Computed values

| formula | theory | work of separation [J/m²] | shortest distance across [Å] | contact potential [eV] |
|---|---|---|---|---|
| SrTl(100)/Cu(100), coincidence cell 4 | r2SCAN+rVV10 | 2.11 | 2.54 | -0.656 |